When ZrMoNi2Ge4 in P4mm is calculated with GGA-PBEsol, the mean density of states in a window of roughly ±0.2 eV centred on EF is 0.687 states/eV per atom, the DOS spin polarization near EF is -5.60 % and the maximum atom-resolved spin moment is 0.073 Bohr magnetons.

When V5Pd in C2/m, No. 12 (-2.25% biaxial strain in the (001) plane, other dimensions held) is calculated with r²SCAN, the mean density of states in a window of roughly ±0.2 eV centred on EF is 0.794 states/eV per atom, the total energy per atom referenced to zero strain is 20.49 meV atom⁻¹ and the mean in-plane stress σ∥ (positive = tensile) is -11.51 GPa.

We ran GGA-PBEsol on Mn6InGaC2 in Fm-3m, No. 225 (+2% uniaxial strain along [001]) and found that its mean density of states in a window of roughly ±0.2 eV centred on EF is 0.819 states/eV per atom, its DOS spin polarization near EF is -39.75 %, its maximum atom-resolved spin moment is 1.353 Bohr magnetons, its total energy per atom referenced to zero strain is 5.365 meV atom⁻¹ and its uniaxial normal stress (compression negative) is 7.496 GPa.

When Mg4RuAu3 in P4/mmm, No. 123 is calculated with PBEsol+SOC, the mean density of states in a window of roughly ±0.2 eV centred on EF is 0.574 states/eV per atom.

When TiNbMo4 in P-3m1, No. 164 is calculated with HSE, the mean density of states in a window of roughly ±0.2 eV centred on EF is 0.639 states/eV per atom, the G_Hill is 71.06 GPa, the E_Hill is 193.6 GPa, the single-crystal elastic constant C11 is 355.5 GPa, the single-crystal elastic constant C12 is 166.3 GPa and the single-crystal elastic constant C13 is 207.0 GPa.

We ran rev-vdW-DF2 on SbP5 in Cm, No. 8 (-3% biaxial strain in the (001) plane) and found that its mean density of states in a window of roughly ±0.2 eV centred on EF is 0.179 states/eV per atom, its total energy per atom referenced to zero strain is 15.60 meV atom⁻¹ and its mean in-plane stress σ∥ (positive = tensile) is -4.152 GPa.

When an InBi(101) slab in P4/nmm, No. 129 (3.5 Å film) is calculated with GGA-PBEsol (remark: doubtful), the mean density of states in a window of roughly ±0.2 eV centred on EF is 0.448 states/eV per atom.

We ran GGA-PBEsol on Co4ZnGaN2 in P-6m2, No. 187 and found that its mean density of states in a window of roughly ±0.2 eV centred on EF is 0.507 states/eV per atom.

We ran r²SCAN on TaWN in P4/nmm, No. 129 and found that its mean density of states in a window of roughly ±0.2 eV centred on EF is 0.250 states/eV per atom.

When TiTaNi2Al4 in Pmm2, No. 25 is calculated with GGA-PBEsol, the mean density of states in a window of roughly ±0.2 eV centred on EF is 0.717 states/eV per atom.

When Y4CNS2 in P2/m, No. 10 (+1.6% biaxial strain in the (001) plane) is calculated with HSE, the mean density of states in a window of roughly ±0.2 eV centred on EF is 0.193 states/eV per atom, the total energy per atom referenced to zero strain is 7.077 meV atom⁻¹ and the mean in-plane stress σ∥ (positive = tensile) is 3.878 GPa.

We ran DFT-LDA on Ag2CeN2 in P-3m1 (+2.4% biaxial strain in the (0001) plane) and found that its mean density of states in a window of roughly ±0.2 eV centred on EF is 0.123 states/eV per atom.

When a VTiSi4(110) slab in F222, No. 22 (4.0 Å film) is calculated with GGA-PBEsol, the mean density of states in a window of roughly ±0.2 eV centred on EF is 0.717 states/eV per atom.

We ran HSE on ordered Ba0.5Ca0.5 in P-3m1, No. 164 and found that its mean density of states in a window of roughly ±0.2 eV centred on EF is 1.176 states/eV per atom.

We ran HISS+SOC on HfRuCoP2 in I-4m2 and found that its mean density of states in a window of roughly ±0.2 eV centred on EF is 0.260 states/eV per atom.

We ran DFT-LDA on LaZnSi in P-6m2, No. 187 (+2% biaxial strain in the (0001) plane) and found that its mean density of states in a window of roughly ±0.2 eV centred on EF is 0.817 states/eV per atom, its average electron speed at the Fermi level is 2.941 10⁵ m/s, its total energy per atom referenced to zero strain is 10.15 meV atom⁻¹ and its mean in-plane stress σ∥ (positive = tensile) is 3.728 GPa.